Simulation summary

Ac1 O4 Pa1 (R-3m) by r2SCAN meta-GGA → computed least direct gap 3.77 eV
Ag1 Al1 Se4 Si1 (I-4) by HSE06 hybrid DFT → computed least direct gap 3.37 eV
SrB₂O₄ (strontium metaborate) (Aea2) by HSE06 hybrid DFT → computed least direct gap 7.03 eV
K2Na2O(O2) (P-6m2) by HSE06 hybrid DFT → computed least direct gap 3.47 eV, density 2.51 g/cm³
Li₂GeS₃ (lithium metathiogermanate) (Cmc2₁) by HSE06 hybrid DFT → computed least direct gap 3.77 eV
O1 Sb2 Se2 (C2/m) by HSE06 hybrid DFT → computed least direct gap 1.28 eV
Cs3 O16 V7 (P1) by r²SCAN+U → computed least direct gap 0.75 eV
Ca2 H6 Sr1 (P-3m1) by HSE06 hybrid DFT → computed least direct gap 3.96 eV
B7 Se3 (C2/m) by HSE06 hybrid DFT → computed least direct gap 2.21 eV
Pb2Bi4Sb2Te11 (R-3m) by HSE06 hybrid DFT → computed least direct gap 0.95 eV
Bi1 Lu1 O3 (R3c) by r²SCANh → computed least direct gap 4.48 eV, density 9.34 g/cm³
Br1 Cl3 Nb2 O3 (Pna2₁), no spin by r2SCAN meta-GGA → computed least direct gap 2.31 eV